Simulation summary

compound & symmetry & theory & computed minimum direct band gap [eV] \\
\hline
Al3Ga4NP6 & R3m, #160 & r²SCAN+rVV10 & 0.838 \\